DFT results

InSb-IV (Cmcm)
functional: r2SCAN
SC gap: 0.65 meV
relative variation of the superconducting energy gap Δ: 24 %
London magnetic penetration depth: 43 nm
coherence length ξ: 180 nm
electronic specific heat coefficient γ including electron-phonon enhancement: 3.6 mJ/(K² mol of formula units)
N_↑(EF) + N_↓(EF): 0.40 per eV per atom